compound	space group	theory	remark	net moment per formula unit [μB]
triclinic AuMo$_{7}$Se$_{16}$	P1	r²SCAN+rVV10	the magnetic order is undecided	1.00
orthorhombic GeLi$_{5}$N$_{3}$	Pmmn	r²SCAN+rVV10	-	0.00
TlBiO2	P21/m	r²SCAN+rVV10	-	0.00
orthorhombic Al$_{6}$Co	Cmcm	r²SCAN	-	0.00
Fe2Pd	I4/mmm	r²SCAN	-	6.35
orthorhombic copper(II) pyrovanadate	Fdd2	HISS	not the ground state	2.00
rhombohedral Al$_{4}$Co$_{3}$	R$\bar{3}$m	r²SCAN	the magnetic order is undecided	0.00
TiAgSn	F-43m	LDA	not the ground state	0.26
orthorhombic barium manganese tetrafluoride	Cmc2$_{1}$	LDA	in its own antiferromagnetic order	0.00
orthorhombic Cu$_{8}$La$_{6}$O$_{3}$P$_{8}$	C222	r²SCAN	-	0.00
rhombohedral BeK$_{2}$Na$_{2}$P$_{2}$	R$\bar{3}$m	r²SCAN	-	0.00
rhombohedral nickel dibromide	R$\bar{3}$m	r²SCAN+rVV10	-	0.00
Rb2MgGeTe4	I-42m	r²SCAN+rVV10	-	0.00
CuGa2O(SeO3)3	Pmna	r²SCAN+U	-	0.00
monazite-type yttrium orthophosphate	-	HSE06	-	0.00
hexagonal BFe$_{6}$Ge$_{2}$	P$\bar{6}$2m	HSE06	-	16.07